Q: What does DFT-r2SCAN give for tetragonal MgPd₂Zn in No. 123?
A: The colour CIELAB (L*) is 82, the colour CIELAB (a*) is 2, the colour CIELAB (b*) is 6 and the colour CIELAB (C*) is 6.

Task: estimate the DFT-r2SCAN result for cubic Ca₆Sb₂ON in No. 225.
Answer: colour CIELAB (L*) 50, colour CIELAB (a*) -4, colour CIELAB (b*) -16 and colour CIELAB (C*) 16

Q: What does DFT-r2SCAN give for monoclinic Ta₃Mo₇ in No. 12?
A: The colour CIELAB (L*) is 80, the colour CIELAB (a*) is 0.00, the colour CIELAB (b*) is -1 and the colour CIELAB (C*) is 1.

Q: What does DFT-r2SCAN give for tetragonal Ba₂Au₄Ge₃Bi in No. 115?
A: The colour CIELAB (L*) is 74, the colour CIELAB (a*) is -2, the colour CIELAB (b*) is -2 and the colour CIELAB (C*) is 3.